Calculated properties

DFT-r2SCAN gives V2CrGe6 (C222) an electronic DOS at the Fermi energy of 0.23 per eV per atom.
DFT-r2SCAN gives PtGe13Si17P (P1) an electronic DOS at the Fermi energy of 0.15 per eV per atom.
DFT-r2SCAN gives SrPd3Ga2 (P6/mmm) an electronic DOS at the Fermi energy of 0.19 per eV per atom.
DFT-r2SCAN gives Zr3AuP (Cmcm) an electronic DOS at the Fermi energy of 0.82 per eV per atom.